[r²SCAN] Ni₁₂Pt₃Al intermetallic (No. 123): magnetic moment per formula unit = 9.08 μB
[r2SCAN+rVV10] thallium copper telluride (TlCu₂Te₂) (No. 139): magnetic moment = 0.00 μB per formula unit
[r²SCAN] Sc₆SbO₁₂ (No. 148) (remark: the magnetic order is undecided): net magnetic moment per formula unit = 1.00 μB
[rev-vdW-DF2] hafnium platinum silicide (Hf₂PtSi) (No. 38): total spin moment = 0.00 μB per formula unit
[GGA-PBE] double perovskite Ba₂NiWO₆ (remark: other calculations of this phase find no net moment): net moment = 2.0 μB/formula unit
[PBEsol+SOC] TaVAu₆ intermetallic (No. 65) (remark: another spin order may be lower): magnetic moment per formula unit = 2.09 μB
[PBE+U] barium strontium chromium oxide (BaSr₃Cr₄O₁₂) (No. 1) (remark: another spin order may be lower): total magnetic moment = 8.0 μB/formula unit
[r2SCAN+rVV10] Sr2USe4 (Pbam): magnetic moment per formula unit = 0.00 μB
[r²SCAN] Ni₇CoOSe₁₅ (No. 1): net magnetic moment per formula unit = 0.00 μB
[r2SCAN+rVV10] ZrCuAl intermetallic (No. 74): total magnetic moment per formula unit = 1.03 μB
[GGA-PBE] NaB₅C (No. 129): total magnetic moment per formula unit = 0.00 μB
[GGA-PBEsol] lanthanum chromium copper phosphide (La₂CrCu₃P₄) (No. 115) (remark: another spin order may be lower): magnetic moment = 4.04 μB/formula unit